Computed values

Formula	Space group	Functional	Result
Pd5InSi	P4/mmm	DFT (r2SCAN)	volume of the conventional unit cell 109.5 Å³; number of formula units Z 1
CHf₃Ta	Pm-3m, #221	MACE-MPA-0 (machine-learned potential)	volume of the conventional unit cell 90.08 Å³; number of atoms in the cell 5
In₂PSb	R3m, #160	DFT-LDA	volume of the conventional unit cell (hexagonal axes) 700.0 Å³; number of formula units Z 6; volume per atom 29.17 Å³
Zr2NbIr	Ama2	DFT-LDA	volume of the conventional unit cell 285.5 Å³; number of formula units Z 4
O₆SrW₂	C2/m, #12	r²SCAN+U	volume of the conventional unit cell (Z = 2) 259.0 Å³
AlLi₃S₃	P1, #1	r²SCAN+rVV10	volume of the conventional unit cell 248.6 Å³; number of atoms in the cell 14
MgPbSe₂	C2/m, #12	DFT (PBEsol)	volume of the conventional unit cell 590.2 Å³; number of formula units Z 6
Na3Tl3PuBr8	R-3m	r²SCAN+rVV10	volume of the conventional unit cell (hexagonal axes, Z = 3) 1462 Å³
SSe₃W₂	Pm, #6	GFN1-xTB (tight binding)	volume of the conventional unit cell 109.4 Å³; number of formula units Z 1
Ag	R-3m, #166	MEAM (force field)	volume of the conventional unit cell (hexagonal axes) 152.1 Å³; number of atoms in the cell 9
AgBaHfNaSe₄	I-4, #82	SevenNet-0 (machine-learned potential)	volume of the conventional unit cell (16 atoms) 476.9 Å³
Ba2I3Br	P-4m2	rVV10	volume of the conventional unit cell 270.9 Å³; number of atoms in the cell 6; volume per atom 45.15 Å³
La6InTe5	C2/m	r²SCAN+rVV10	volume of the conventional unit cell (Z = 2) 820.1 Å³
TiPtGe	P-6m2	SevenNet-l3i5 (machine-learned potential)	volume of the conventional unit cell 48.10 Å³; number of atoms in the cell 3; volume per atom 16.03 Å³
MgHgSi2As4	I-4	DFT (r2SCAN)	volume of the conventional unit cell 378.7 Å³; number of formula units Z 2; volume per atom 23.67 Å³
post-perovskite GeMgO₃	Cmcm, #63	DFT (PBEsol)	volume of the conventional unit cell 183.3 Å³; number of formula units Z 4